NiIr2Se5 in Cmcm was studied in r2SCAN+rVV10, where its states at the Fermi level per eV per atom of its element (Ni 3d) equals 1.25, its states at the Fermi level per eV per atom of its element (Ir 5d) equals 0.47 and its states at the Fermi level per eV per atom of its element (Se 4p) equals 0.31. YV6Sn4 in R-3m was studied in r2SCAN, where its states at the Fermi level per eV per atom of its element (Y 4d) equals 0.24, its states at the Fermi level per eV per atom of its element (V 3d) equals 0.62, its states at the Fermi level per eV per atom of its element (Sn 5s) equals 0.006 and its states at the Fermi level per eV per atom of its element (Sn 5p) equals 0.086. Cr5Al in Cmmm was studied in r2SCAN, where its states at the Fermi level per eV per atom of its element (Cr 3d) equals 0.015 and its states at the Fermi level per eV per atom of its element (Al 3p) equals 0.003. Sr2PtGa in P21/m was studied in r2SCAN, where its states at the Fermi level per eV per atom of its element (Sr 4d) equals 0.39, its states at the Fermi level per eV per atom of its element (Pt 5d) equals 0.22, its states at the Fermi level per eV per atom of its element (Ga 4s) equals 0.031 and its states at the Fermi level per eV per atom of its element (Ga 4p) equals 0.72. Within r2SCAN, CeRuIn2 in Cmcm is found to have a states at the Fermi level per eV per atom of its element (Ce 5d) of 0.36, a states at the Fermi level per eV per atom of its element (Ce 4f) of 1.09, a states at the Fermi level per eV per atom of its element (Ru 4d) of 0.18, a states at the Fermi level per eV per atom of its element (In 5s) of 0.048 and a states at the Fermi level per eV per atom of its element (In 5p) of 0.17. Mg2Pt5GaB2 in P4/mbm was studied in r2SCAN, where its states at the Fermi level per eV per atom of its element (Pt 5d) equals 0.29, its states at the Fermi level per eV per atom of its element (Ga 4s) equals 0.062, its states at the Fermi level per eV per atom of its element (Ga 4p) equals 0.30 and its states at the Fermi level per eV per atom of its element (B 2p) equals 0.30. Y16Mg3Ir4Al in R3m was studied in r2SCAN, where its states at the Fermi level per eV per atom of its element (Y 4d) equals 0.94, its states at the Fermi level per eV per atom of its element (Ir 5d) equals 0.18 and its states at the Fermi level per eV per atom of its element (Al 3p) equals 0.39. Within r2SCAN, BaSrGa2 in Amm2 is found to have a states at the Fermi level per eV per atom of its element (Ba 5d) of 0.86, a states at the Fermi level per eV per atom of its element (Sr 4d) of 0.64, a states at the Fermi level per eV per atom of its element (Ga 4s) of 0.023 and a states at the Fermi level per eV per atom of its element (Ga 4p) of 0.95.